Computed values

With GGA-PBEsol, we obtain for MgCd4S2Se3 (space group Imm2) (-3% biaxial strain in the (001) plane) a lowest q = 0 optical phonon frequency ν_opt (minus sign if imaginary) of 32.36 cm⁻¹.